Simulation summary

r²SCAN gives orthorhombic InO(OH) in #31 a lattice thermal conductivity along a at 300 K by the Boltzmann equation in r2SCAN of 22.47 W/(m K), a lattice thermal conductivity along b at 300 K by the Boltzmann equation in r2SCAN of 13.10 W/(m K), a lattice thermal conductivity along c at 300 K by the Boltzmann equation in r2SCAN of 16.17 W/(m K), a free path beyond which half of the heat is carried at 300 K by the Boltzmann equation in r2SCAN of 57.0 nm, a mean lattice thermal conductivity with one isotope of each element at 300 K by the Boltzmann equation in r2SCAN of 17.28 W/(m K) and a share of the heat-carrying phonons' scattering that is by four-phonon collisions at 300 K by the Boltzmann equation in r2SCAN of 4.4 %.
r2SCAN+rVV10 predicts that InNbO4 in P2/c has a lattice thermal conductivity along a at 300 K by the Boltzmann equation in r2SCAN of 10.89 W/(m K), a lattice thermal conductivity along b at 300 K by the Boltzmann equation in r2SCAN of 7.33 W/(m K), a lattice thermal conductivity along c at 300 K by the Boltzmann equation in r2SCAN of 12.94 W/(m K), a free path beyond which half of the heat is carried at 300 K by the Boltzmann equation in r2SCAN of 41.3 nm, a mean lattice thermal conductivity with one isotope of each element at 300 K by the Boltzmann equation in r2SCAN of 10.40 W/(m K) and a share of the heat-carrying phonons' scattering that is by four-phonon collisions at 300 K by the Boltzmann equation in r2SCAN of 4.1 %.
r²SCAN gives orthorhombic lutetium aluminum oxide (LuAlO3) in #62 a lattice thermal conductivity along a at 300 K by the Boltzmann equation in r2SCAN of 10.37 W/(m K), a lattice thermal conductivity along b at 300 K by the Boltzmann equation in r2SCAN of 11.55 W/(m K), a lattice thermal conductivity along c at 300 K by the Boltzmann equation in r2SCAN of 11.40 W/(m K), a free path beyond which half of the heat is carried at 300 K by the Boltzmann equation in r2SCAN of 93.0 nm, a mean lattice thermal conductivity with one isotope of each element at 300 K by the Boltzmann equation in r2SCAN of 11.14 W/(m K) and a share of the heat-carrying phonons' scattering that is by four-phonon collisions at 300 K by the Boltzmann equation in r2SCAN of 5.8 %. Measurements on LuAlO3 (Pnma) find a thermal conductivity of 11 W/(m K) (perovskite, 298 K, undoped, average of literature values) and a thermal conductivity of 11 W/(m K) (perovskite, single crystal, 298 K, undoped, approximate average of literature data).
r²SCAN predicts that tetragonal Li2CaSiO4 in #121 has a lattice thermal conductivity along a at 300 K by the Boltzmann equation in r2SCAN of 8.98 W/(m K), a lattice thermal conductivity along b at 300 K by the Boltzmann equation in r2SCAN of 8.98 W/(m K), a lattice thermal conductivity along c at 300 K by the Boltzmann equation in r2SCAN of 5.83 W/(m K), a free path beyond which half of the heat is carried at 300 K by the Boltzmann equation in r2SCAN of 20.1 nm, a mean lattice thermal conductivity with one isotope of each element at 300 K by the Boltzmann equation in r2SCAN of 8.08 W/(m K) and a share of the heat-carrying phonons' scattering that is by four-phonon collisions at 300 K by the Boltzmann equation in r2SCAN of 12.0 %.
r²SCAN predicts that β-Ca3Al2N4 has a lattice thermal conductivity along a at 300 K by the Boltzmann equation in r2SCAN of 5.35 W/(m K), a lattice thermal conductivity along b at 300 K by the Boltzmann equation in r2SCAN of 5.52 W/(m K), a lattice thermal conductivity along c at 300 K by the Boltzmann equation in r2SCAN of 6.32 W/(m K), a free path beyond which half of the heat is carried at 300 K by the Boltzmann equation in r2SCAN of 40.1 nm, a mean lattice thermal conductivity with one isotope of each element at 300 K by the Boltzmann equation in r2SCAN of 5.78 W/(m K) and a share of the heat-carrying phonons' scattering that is by four-phonon collisions at 300 K by the Boltzmann equation in r2SCAN of 9.0 %.
r²SCAN gives Cu2BeSiS4 in I-42m a lattice thermal conductivity along a at 300 K by the Boltzmann equation in r2SCAN of 10.45 W/(m K), a lattice thermal conductivity along b at 300 K by the Boltzmann equation in r2SCAN of 10.45 W/(m K), a lattice thermal conductivity along c at 300 K by the Boltzmann equation in r2SCAN of 9.19 W/(m K), a free path beyond which half of the heat is carried at 300 K by the Boltzmann equation in r2SCAN of 124.9 nm, a mean lattice thermal conductivity with one isotope of each element at 300 K by the Boltzmann equation in r2SCAN of 10.12 W/(m K) and a share of the heat-carrying phonons' scattering that is by four-phonon collisions at 300 K by the Boltzmann equation in r2SCAN of 11.4 %.
r2SCAN+rVV10 predicts that monoclinic PSe2 in #4 has a lattice thermal conductivity along a at 300 K by the Boltzmann equation in r2SCAN of 0.98 W/(m K), a lattice thermal conductivity along b at 300 K by the Boltzmann equation in r2SCAN of 0.67 W/(m K), a lattice thermal conductivity along c at 300 K by the Boltzmann equation in r2SCAN of 0.96 W/(m K), a free path beyond which half of the heat is carried at 300 K by the Boltzmann equation in r2SCAN of 19.6 nm, a mean lattice thermal conductivity with one isotope of each element at 300 K by the Boltzmann equation in r2SCAN of 0.91 W/(m K) and a share of the heat-carrying phonons' scattering that is by four-phonon collisions at 300 K by the Boltzmann equation in r2SCAN of 8.0 %.
r²SCAN predicts that orthorhombic yttrium tungsten boride (YWB4) in #55 (remark: without scattering by electrons; metallic, and in good metals electrons carry most of the heat; the lattice part leaves out scattering by electrons, so may be too high) has a lattice thermal conductivity along a at 300 K by the Boltzmann equation in r2SCAN of 37.99 W/(m K), a lattice thermal conductivity along b at 300 K by the Boltzmann equation in r2SCAN of 27.79 W/(m K), a lattice thermal conductivity along c at 300 K by the Boltzmann equation in r2SCAN of 52.34 W/(m K), a mean lattice thermal conductivity with one isotope of each element at 300 K by the Boltzmann equation in r2SCAN of 41.39 W/(m K) and a lattice thermal conductivity in its best direction at 300 K by the Boltzmann equation in r2SCAN of 52.34 W/(m K).